Computed values

r2SCAN+U run on melilite CoO7Si2Sr2 finished: first-order pressure coefficient of the electronic gap = 9.8 meV/GPa, calculated hydrostatic deformation potential of the gap (dE_g/dlnV) = -0.94 eV, calculated logarithmic volume derivative of the minimum direct bandgap = -0.83 eV, volume dependence of the magnetic moment, ∂ln m/∂ln V = 0.02, K = 96.1 GPa
r²SCAN run on Cu12Sb3AsS16 (Amm2), (011) surface, ending in Cu6SbAs over 2 S and, on the other side, ending in 7 S over S finished: average surface formation energy = 0.33 J m⁻², mean direction-averaged surface stress (tensile positive) = 0.5 N/m
HSE06 run on K2FeO3 (C2/c) finished: calculated E_g = 2.25 eV
r2SCAN+rVV10 run on Cl6CuKSc (C2, monoclinic) finished: magnetization = 0.049 T
HSE06 run on AuCdCuZn (F-43m) finished: calculated E_g = 0.00 eV
r²SCAN run on CaCu2La (Amm2, orthorhombic) finished: Bader volume averaged over Ca sites = 15.8 Å3, Bader volume averaged over La sites = 27.3 Å3, Bader volume averaged over Cu sites = 27.1 Å3
r2SCAN + SOC run on FeIn5Ti (P4/mmm, tetragonal) finished: orbital magnetic moment of iron with spins along c = 0.059 Bohr magnetons, iron orbital moment m_orb for S ∥ a = 0.078 Bohr magnetons
r²SCAN run on Fe2GeSi (P4/mmm) finished: reflectivity for light of wavelength 450 nm = 49 %, reflectivity for light of wavelength 550 nm = 51 %, reflectivity for light of wavelength 633 nm = 55 %, reflectivity for light of wavelength 650 nm = 53 %